Computed values

Formula; Space group; Case; Theory; Remark; Result
NiGaAl intermetallic; Pnma; -; r2SCAN meta-GGA; -; "distance between the nearest nickel and gallium atoms 2.39 Å; distance between the nearest nickel and aluminum atoms 2.41 Å"
LiHoW2O8 (lithium holmium tungsten oxide); P2/c; -; r2SCAN meta-GGA; -; "C44 24.4 GPa; C55 40.1 GPa; C66 57.6 GPa; C15 -5.9 GPa; C25 36.8 GPa; C35 0.7 GPa"
Ta2VFe intermetallic; P4/mmm; -; DFT (PBEsol); -; "D(E) averaged from about 0.4 eV below to about 0.4 eV above EF 0.801 states/eV per atom; DOS spin polarization near EF 7.88 %; maximum spin magnetic moment on a single atom 0.479 μ_B; magnetocrystalline anisotropy energy E_MCA (positive favors an easy axis) -0.074 meV/atom; MCA energy density (+ easy axis, − easy plane) -0.823 MJ/m³; element-resolved orbital moment for the most magnetic element 0.016 μ_B"
HfN2O6F2; P-3m1; -; rVV10; doubtful; hole effective mass (harmonic mean over directions) 2.786 m_0
CuInSe2(110) (I-42d) covered by InP(110) (F-43m); -; -; HSE06 hybrid DFT; this method missed its lab check; barrier height for electrons going from the substrate to the film 0.42 eV
Cu4O3; I41/amd; (112) surface, ending in half a plane of Cu2O2 over Cu2O; r2SCAN meta-GGA; -; specific surface energy 1.07 J/m2
SrCa2V2O8 (strontium calcium vanadium oxide); R-3m; -; r2SCAN meta-GGA; -; "energy above hull (E_hull) 1 meV/atom; cohesive energy Ec 6.02 eV/atom; D_calc 3.89 g/cc"
Sn4SBr6; C2/m; -; r²SCAN+rVV10; -; "mean net atomic charge of Sn from Bader analysis 1.17 e; mean net atomic charge of S from Bader analysis -0.99 e; mean net atomic charge of Br from Bader analysis -0.61 e"
α-tin monoxide; -; Y–Ga defect pair (Y_Sn–Ga_Sn); HSE06 hybrid DFT; -; "metastable (2+/1+) double donor level above the valence band 0.41 eV; metastable (2+/1+) double donor level below the conduction band 0.20 eV; metastable (1+/0) donor level above the valence band 0.24 eV; metastable (1+/0) donor level below the conduction band 0.38 eV"
Na2Fe2OSe2; I4/mmm; spin-parallel state; DFT-LDA; -; net magnetic moment μ 0.72 μ_B/atom
Cd6MnO8 (cadmium manganese oxide); Fm-3m; -; r2SCAN meta-GGA; -; volume per atom 13.2 A^3/atom
V3Mo2Cr2 intermetallic; C2/m; -; r2SCAN meta-GGA; -; highest spin moment in any atom-centred sphere 1.91 μ_B
AgAl3P2Se2; P-4m2; -; DFT (PBEsol); -; enthalpy of formation -0.56 eV/atom
LiBr (lithium bromide); -; Va_Li migration, rock-salt, q=-1; RPA+ on r²SCAN's orbitals; -; activation energy for one nearest-neighbor hop (3.87 Å) 0.37 eV
FeZrTe2 (iron zirconium telluride); Pmna; -; r²SCAN+rVV10; -; net magnetic moment μ 0.00 μ_B/atom
RbAgF3 (rubidium silver fluoride); Pm-3m; -; r2SCAN meta-GGA; -; net magnetic moment μ 0.00 μ_B/atom
Co3CdN; Pm-3m; -; r2SCAN meta-GGA; -; "optical dielectric constant (real part, 633 nm) -0.75; imaginary part of the dielectric function at 633 nm 19"
Hf5Ru6Al intermetallic; Immm; -; r2SCAN meta-GGA; -; "volume-specific absorption cross-section σ_abs/V of a small sphere in H₂O (400–700 nm) 9.5 μm²/μm³; volume-specific absorption cross-section σ_abs/V of a small sphere in H₂O (700–1350 nm) 3.6 μm²/μm³"
ordered In0.75Al0.25As; P-43m; -; r²SCAN+rVV10 and r²SCAN; signs depend on the cell's orientation; piezoelectric matrix element e14 (stress-charge form) -0.05 C/m²
BaSc2F8 (barium scandium fluoride); C2/m; -; r2SCAN meta-GGA; -; "one-dimensional rms displacement of Ba atoms at 0 K 0.036 Å; one-dimensional rms displacement of Sc atoms at 0 K 0.041 Å; one-dimensional rms displacement of F atoms at 0 K 0.061 Å"
Ag4Mn3Te8; R-3m; -; r²SCAN+rVV10; -; "Drude plasma energy ħΩ_p 3.35 eV; RMS Fermi velocity 4.69 ×10⁵ m/s; interconnect figure of merit ρλ 22.0 ×10⁻¹⁶ Ω m²; ħω_p,min 3.21 eV; plasma frequency along the direction where it is highest 3.41 eV; ρ0λ along the best axis 21.2 ×10⁻¹⁶ Ω m²"
ZrO2 (zirconia); Pca21; vacant O site (Va_O), 4a site (0.13, 0.43, 0.36), most favorable growth conditions for the defect; r²SCAN with HSE06 band edges; further charges may be stable; "defect formation energy ΔHD,q (q = +2, EF = EV) -6.48 eV; defect formation energy ΔHD,q (q = +1, EF = EV) -2.88 eV; defect formation energy ΔHD,q (q = 0, EF = EV) 1.17 eV; defect formation energy ΔHD,q (q = -1, EF = EV) 6.04 eV; defect formation energy ΔHD,q (q = -2, EF = EV) 10.95 eV"
Na2BaU2S7; I4/mmm; -; r²SCAN+rVV10; -; "calculated direct band gap 1.26 eV; calculated band gap with SOC 0.91 eV"
Ba4BiAsCl2; P2/m; -; r²SCAN+rVV10; -; enthalpy of formation -1.92 eV/atom
ordered MgIn0.2Al1.8Te4; I-4; -; r²SCAN+rVV10; -; "shear modulus G 17 GPa; E-modulus 44 GPa"
Fr2CuAmBr6; Fm-3m; -; r²SCAN+rVV10; -; volume per atom 33.5 A^3/atom
BaCuScTe2Se; Cmcm; substitutional Mg impurity at the Cu site (Mg_Cu), at the defect's most favorable μ limit; r²SCAN+rVV10 with HSE06 band edges; further charges may be stable; formation energy with the Fermi level at midgap 0.65 eV
ordered BaZn2Ge1.5Si0.5; P-4m2; -; r2SCAN meta-GGA; -; ρλ figure of merit along the worst transport axis 70.1 ×10⁻¹⁶ Ω m²
KCeP4O12; P21; -; r²SCAN+U; -; "number of electrons in occupied 3p states per P atom 1.0; VBM-referenced center of mass of the occupied P 3p partial DOS -7.61 eV; number of electrons in occupied 2p states per O atom 4.8; VBM-referenced center of mass of the occupied O 2p partial DOS -5.33 eV"
Sr2Al6O11 (strontium aluminum oxide); Pnnm; vacant Sr site (Va_Sr), 4g site at (0.04, 0.15, 0), under growth conditions most favorable to the defect; r²SCAN with HSE06 band edges; further charges may be stable; "defect formation energy ΔHD,q (q = -1, EF = EV) 4.94 eV; defect formation energy ΔHD,q (q = -2, EF = EV) 6.67 eV"
Co(HSeO3)2·2H2O; P21/c; -; r²SCAN+U+rVV10; -; "intralayer electron effective mass 2.2 m_0; n-type DOS effective mass 1.4 m_0; effective density of states in the conduction band at 300 K 4.4e+19 cm^-3; separation between the lowest conduction band and the next one of the same spin 0.19 eV; spin splitting between the conduction band edges 0.52 eV; hole effective mass 7.7 m_0"
wurtzite Ge0.5Si0.5; -; -; r2SCAN meta-GGA; -; "average QTAIM atomic volume of Ge 23.4 Å³; average QTAIM atomic volume of Si 19.2 Å³"